DFT results

| Compound | Symmetry | Functional | Result |
|---|---|---|---|
| BaMn2N2 | #164 | r2SCAN | unit cell volume 73.70 Å³; number of atoms in the cell 5; volume per atom 14.74 Å³ |
| Ti5SiSb3 | #193 | r2SCAN | cell volume 317.7 Å³; number of formula units Z 2 |
| Ta6CN5 | Amm2 | PBE | unit-cell volume (24 atoms) 279.2 Å³; volume per atom 11.63 Å³ |
| BAlN2 | #29 | PBEsol | volume of the conventional unit cell 125.3 Å³; number of atoms in the cell 16; volume per atom 7.829 Å³ |
| V2O5 | #14 | r2SCAN+rVV10 | unit-cell volume 195.9 Å³; number of formula units Z 2 |
| FePO4 | #63 | r2SCAN+U+rVV10 | unit cell volume 256.3 Å³; number of formula units Z 4 |
| Hf3ZrSe8 | #10 | PET-MAD-S 1.6+D3(BJ) (machine-learned potential) | volume of the conventional unit cell 302.2 Å³; number of formula units Z 1 |
| Ti3Nb3Al2C4 | #164 | PET-MAD-S 1.6 (machine-learned potential) | unit cell volume (Z = 1) 157.9 Å³ |
| Nb2CoNi3Si4 | C222 | PBEsol | unit cell volume (Z = 2) 252.5 Å³ |
| TiTaNbN3 | #156 | r2SCAN | volume of the conventional unit cell 61.98 Å³; number of atoms in the cell 6; volume per atom 10.33 Å³ |
| PdSc2O4 | P21/c | r2SCAN | conventional cell volume (Z = 2) 164.2 Å³; volume per atom 11.73 Å³ |
| Y3PdCu2 | #65 | r2SCAN | volume of the unit cell 252.1 Å³; number of formula units Z 2; volume per atom 21.01 Å³ |